When VO(PO4) (space group P4/nmm) is calculated with r2SCAN+rVV10, the enthalpy of formation is -2.46 eV atom⁻¹. In the lab, VO(PO4) (phase not stated) shows a formation enthalpy of -1658.5 kJ/mol, or -2.4556 eV/atom (298 K).